| Compound | Symmetry | Method | Result |
|---|---|---|---|
| NaInS2 | Pna21 | SevenNet-l3i5 (machine-learned potential) | conventional cell volume 443.4 Å³; number of formula units Z 4 |
| MgSeO4 | I-4 | MACE-MPA-0 (machine-learned potential) | conventional cell volume 235.2 Å³; number of atoms in the cell 12 |